First-principles data

When AuScSe2 (P63/mmc) is calculated with r2SCAN+rVV10, the volume of the conventional unit cell (8 atoms) is 204.8 Å³.
We ran BEEF-vdW on La3P2S (C2/m, no. 12) and found that its volume of the conventional unit cell (Z = 2) is 326.1 Å³.
We ran r2SCAN+D3(BJ) on carbon dioxide (R-3m, no. 166) (remark: doubtful: two programs disagree under rVV10) and found that its volume of the conventional unit cell (hexagonal axes) is 126.5 Å³, its number of formula units Z is 3 and its volume per atom is 14.05 Å³.
We ran r2SCAN+D3(BJ) on ScInS3 (Cmc2_1, no. 36) and found that its volume of the conventional unit cell (Z = 4) is 464.7 Å³.
When MgMn2N2 (C2/m, no. 12) is calculated with DFT-r2SCAN, the volume of the conventional unit cell (Z = 2) is 104.9 Å³ and the volume per atom is 10.49 Å³.
We ran PBE+D3(BJ) on cadmium monosulfide (P-6m2, no. 187) and found that its volume of the conventional unit cell (2 atoms) is 41.10 Å³.
We ran vdW-DF on RbCdP (P6_3/mmc, no. 194) and found that its volume of the conventional unit cell is 195.0 Å³ and its number of formula units Z is 2.
When TiSi2O6 (C222, no. 21) is calculated with rev-vdW-DF2, the volume of the conventional unit cell (18 atoms) is 283.8 Å³ and the volume per atom is 15.77 Å³.